Task: estimate the r²SCAN result for Ti9Ni2Ru18B8 (P4/mbm).
Answer: average Bader charge of Ti 1.49 e, average Bader charge of Ni 0.17 e, average Bader charge of Ru -0.66 e and average Bader charge of B -0.24 e